First-principles data

According to r²SCAN, CaPtSi (Pnma, #62) has a shortest Pt–Si distance of 2.50 Å and a shortest Ca–Pt distance of 2.97 Å.